Calculated properties

compound & space group & case & theory & result \\
\hline
BaPtGe & P2$_1$3 & hole carriers & HSE06 + spin-orbit coupling & Seebeck coefficient at 900 K (doping 1e+18 per cm³) 17 μV/K; Seebeck coefficient at 900 K (doping 1e+19 per cm³) 17 μV/K; Seebeck coefficient at 900 K (doping 1e+20 per cm³) 17 μV/K; Seebeck coefficient at 900 K (doping 1e+21 per cm³) 18 μV/K \\
LaZnPO & P4/nmm & (101) facet, P-terminated, with ZnO beneath, from the bulk band edges & DFT (r2SCAN) & surface electron affinity 3.82 eV \\
Co$_2$FeSi & P4/mmm & - & DFT (r2SCAN) & states at the Fermi level 0.25 per eV per atom \\
InIr$_2$Te$_3$ & P$\bar{3}$m1 & - & r2SCAN+rVV10 & reflectance (450 nm) 48 %; reflectance (550 nm) 48 %; reflectance (633 nm) 48 %; reflectance (650 nm) 48 % \\
Mg6Rh5Ag & Cmmm & - & DFT (r2SCAN) & unscreened plasma energy of free electrons 5.20 eV; least unscreened plasma energy over polarisations 4.76 eV; lowest plasmon 14.84 eV; plasmonic quality −ε1/ε2 at 633 nm 0.49; sunlight absorbed by an opaque piece 35 %; daylight through a 10 nm film 30 % \\
GaMoO$_4$F & P4/nmm & mobile electrons & r2SCAN + spin-orbit coupling & Seebeck coefficient at 900 K (doping 1e+18 per cm³) -757 μV/K; Seebeck coefficient at 900 K (doping 1e+19 per cm³) -559 μV/K; Seebeck coefficient at 900 K (doping 1e+20 per cm³) -361 μV/K; Seebeck coefficient at 900 K (doping 1e+21 per cm³) -168 μV/K \\
ZrWO$_4$ & I4$_1$/amd & - & r2SCAN+U & mean Bader charge (Zr) 2.72 e; mean Bader charge (W) 2.52 e; mean Bader charge (O) -1.31 e \\
TaFe$_5$Al$_4$ & P4/mmm & - & DFT (r2SCAN) & resistivity times mean free path along worst axis 44.4 ×10⁻¹⁶ Ω m² \\
Mn$_3$Cr$_2$Ti(PO$_4$)$_6$ & P1 & - & r2SCAN+U & electrons per atom (filled shells, P 3p) 1.0; band centre from the valence band top (filled shells, P 3p) -6.82 eV; electrons per atom (filled shells, O 2p) 5.0; band centre from the valence band top (filled shells, O 2p) -4.65 eV \\
half-Heusler PrPdBi & - & (100) facet & DFT (r2SCAN) & surface energy 0.93 J/m2 \\
Cs$_2$CoFeS$_4$ & Fddd & - & r2SCAN+rVV10 & states at the Fermi level 0.33 per eV per atom \\
Ag2Ta3TeS6 & Amm2 & - & DFT (r2SCAN) & band centre from the Fermi level (filled shells, Te 5p) -2.80 eV; electrons per atom (filled shells, S 3p) 4.5; band centre from the Fermi level (filled shells, S 3p) -4.06 eV \\
Fr$_3$(B$_{12}$H$_{12}$)At & R$\bar{3}$m & - & DFT (r2SCAN) & electron mass (in the ab plane) 0.35 m_e; electron mass (along c) 0.42 m_e \\
Bi3HfNbO9 & P21 & - & DFT (r2SCAN) & distance to the next valence band 0.04 eV \\
Pd$_2$Cu$_2$Ag$_7$ & C2/m & - & DFT (r2SCAN) & interband ε2 (3 eV) 8.2; interband ε2 (5 eV) 3.8 \\
BaSrMnVO6 & F-43m & - & DFT (PBEsol) & density of states within about 0.2 eV of the Fermi level 0.231 states/eV per atom; spin polarisation near the Fermi level -52.30 %; largest spin moment on one atom 2.060 μB \\